DFT results

| compound | space group | system | functional | remark | result |
|---|---|---|---|---|---|
| TiV2MoO6 | R3 | - | r²SCAN | doubtful; without LO-TO splitting | top optical phonon 629 cm⁻¹ |
| CrSnSbO6 | P42nm | - | r2SCAN+U and HSE06 | - | largest shear thickness coupling k2 0.0 %; largest clamped film e31f 0.06 C/m²; largest harvesting figure 0.04 GPa |
| CuSO4·H2O | P-1 | - | r²SCAN | - | rms displacement along one axis at 298 K (Cu) 0.099 Å; rms displacement along one axis at 298 K (H) 0.169 Å; rms displacement along one axis at 298 K (S) 0.086 Å; rms displacement along one axis at 298 K (O) 0.112 Å |
| monoclinic SnSSe | No. 15 | two-dimensional structure, 2 layers | mBEEF | - | hole mass (harmonic mean over directions) 0.602 m_e |